formula, symmetry, case, theory, remark, result
ordered Hf0.5Zr0.5Zn2, "Immm, No. 71", -, MACE-MPA-0 (machine-learned potential), -, G_VRH 60.96 GPa; VRH-averaged elastic modulus E 149.2 GPa; Hill-averaged Poisson ratio 0.224; longitudinal sound speed in the polycrystalline material 4.469 km/s; transverse sound velocity vt of the polycrystalline aggregate 2.666 km/s; elastic Debye temperature θD 340.7 K
Cs2PdI2Cl4, I4/mmm, holes, HSE06 with spin–orbit coupling, -, peak relaxation-time-normalized power factor at 300 K with S at least 100 μV K⁻¹ in absolute value 12 ×10¹⁰ W/(m K² s)
Cu6Fe2SnS8, "P-4m2, No. 115", -, r2SCAN with spin–orbit coupling, -, anisotropy constant K -0.24 MJ/m³; magnetic anisotropy energy (MAE) -0.23 meV per magnetic atom
Ca13Mg2, "P-1, No. 2", -, r²SCAN, -, C11 31.9 GPa; C12 11.3 GPa; C13 12.6 GPa; C22 28.3 GPa; C23 16.4 GPa; C33 29.9 GPa
MgCr2Se4, "Fd-3m, No. 227", -, r²SCAN, -, fully spin-polarised energy range at the top of the valence band 0.11 eV; width of the fully spin-polarized energy window above the CBM 0.59 eV
K(H3PO4)(H2PO4), "P2_1/c, No. 14", -, r²SCAN, -, frequency of the highest phonon mode 3187 cm⁻¹; highest Γ-point LO phonon wavenumber 3187 cm⁻¹; average phonon frequency 815 cm⁻¹; Debye temperature ΘD based on the mean phonon frequency ⟨ω⟩ 1564 K; widest phononic band gap 672 cm⁻¹; ZPE 151.6 meV atom⁻¹
K2Y2NpS6, "C2/m, No. 12", -, r2SCAN+rVV10, -, K 3p orbital occupancy per atom 6.0; occupied K 3p band centre relative to the VBM -13.07 eV; Y 4d orbital occupancy per atom 1.7; Np 6d orbital occupancy per atom 2.3; Np 5f orbital occupancy per atom 3.9; occupied Np 5f band centre relative to the VBM -0.52 eV
BaBiRuO6, "P312, No. 149", -, r2SCAN and HSE06, signs depend on the cell's orientation, piezoelectric charge constant (d14) 6.0 pC/N; piezoelectric charge constant (d22) 5.6 pC/N